Calculated properties

LDA (VWN) run on AgAl [No. 198], keeping the PdAl lattice finished: calculated energy band gap = 0.00 eV
r2SCAN+rVV10 run on BiTbTe3 [No. 12] (remark: 4f levels left out) finished: calculated energy band gap = 0.54 eV
an optimally tuned hybrid with spin-orbit coupling run on B2O6PbPo [No. 148] finished: calculated energy band gap = 3.56 eV
HSE06 hybrid DFT run on GaOI [P4/nmm] finished: calculated energy band gap = 1.06 eV
GGA-PBEsol run on Al3Ir [No. 194], -3% (0001) biaxial strain finished: calculated energy band gap = 0.00 eV
r2SCAN meta-GGA run on Ge3Hg3O17Si5 [No. 1] finished: calculated energy band gap = 2.90 eV
G0W0 with spin-orbit coupling run on Mg2O6SbY [No. 146] finished: calculated energy band gap = 6.18 eV
r2SCAN meta-GGA run on CdPbS2 [No. 115] finished: calculated energy band gap = 1.43 eV
HSE06 hybrid DFT run on AuF4Na3 [No. 164] finished: calculated energy band gap = 3.33 eV
HSE06 hybrid DFT run on TlNO2 [P3121] finished: calculated energy band gap = 2.79 eV
HSE06+D3 run on HfO4Sn [No. 88] finished: calculated energy band gap = 5.11 eV
HSE06 hybrid DFT run on cesium lead triiodide [No. 70] finished: calculated energy band gap = 3.68 eV
r2SCAN meta-GGA run on Cu2O4Zn [No. 141] finished: calculated energy band gap = 0.66 eV
HSE06 hybrid DFT run on N2Na2Ti [No. 122] finished: calculated energy band gap = 3.13 eV
HSE06 hybrid DFT run on cesium cadmium triiodide [No. 22] finished: calculated energy band gap = 3.53 eV
HSE06 hybrid DFT run on CuK2Se4Ta [No. 70] finished: calculated energy band gap = 2.88 eV
DFT-LDA run on Ag2GeLi [No. 225] finished: calculated energy band gap = 0.00 eV
GW (G0W0@PBEsol) run on wurtzite AlN [P63mc] finished: calculated energy band gap = 5.79 eV [experimental value: band gap = 6.2 eV (wurtzite, 300 K, direct)]
GW (G0W0@LDA) run on rock-salt RbCl [Fm-3m], at 2 GPa finished: calculated energy band gap = 8.10 eV [experimental value: RbCl (Fm-3m) at ambient pressure: band gap = 8.3 eV]
r2SCAN meta-GGA run on Li2PbPt [No. 225] finished: calculated energy band gap = 0.00 eV
DD-RSH-CAM with spin-orbit coupling run on Ga2I4Sn [No. 12] finished: calculated energy band gap = 1.83 eV
HSE06 hybrid DFT run on zirconium triiodide [No. 15] finished: calculated energy band gap = 1.17 eV
HSE06 hybrid DFT run on AsLiSr [No. 62] finished: calculated energy band gap = 1.72 eV
DFT-LDA run on rock-salt BaSe [Fm-3m], at 6 GPa finished: calculated energy band gap = 1.47 eV [experimental value: BaSe (NaCl type, Fm-3m) at ambient pressure: band gap = 3.42 eV (single crystal, 2 K, indirect, X conduction band to Γ valence band)]